DFT results

When Cs3Ho2YS6 (C2/m, no. 12) is calculated with r²SCAN+rVV10, the electron density of states mass is 1.2 m_e, the effective density of conduction states at 300 K is 3.1e+19 per cm³, the distance to the next conduction band is 0.59 eV, the hole mass is 0.99 m_e, the hole density of states mass is 1.9 m_e and the effective density of valence states at 300 K is 6.6e+19 per cm³.